Computed values

| Formula | Symmetry | Functional | Result |
|---|---|---|---|
| spinel Rh$_2$ZnO$_4$ | - | r2SCAN | lattice thermal conductivity along the most conductive direction at 300 K (BTE, r2SCAN) 52.76 W/m·K; thermal-conductivity-weighted median phonon mean free path at 300 K from r2SCAN BTE calculations 180.8 nm; directionally averaged lattice thermal conductivity κ$_l$ at 300 K for a monoisotopic composition (Peierls–Boltzmann equation, r2SCAN) 55.01 W/m·K; Γ$_{4ph}$/Γ$_{total}$ of heat-carrying phonons at 300 K (r2SCAN, BTE) 6 %; lattice thermal conductivity enhancement on isotopic purification at 300 K (r2SCAN) 4.3 % |
| TiAuRbTe$_3$ | P2$_1$/m | HSE06 | calculated direct band gap 0.47 eV |